crystal  symmetry  case  method  100 × F_cubic/F_harmonic at classical thermal displacements  Γ_4ph as a percentage of Γ_total for heat-carrying phonons  Wigner coherence term as a percentage of total κL
Zn3CoFe8O16  P-4m2  T = 300 K  r²SCAN+U  17  5  3
FeIn2TeO8  Cmmm  T = 600 K  r²SCAN+U  22  14  12
CrSnIrO6  P42nm  at 300 K  r²SCAN+U  13  2  1
Ca2Bi2Se5  P-3m1  at 300 K  r²SCAN+rVV10  20  7  7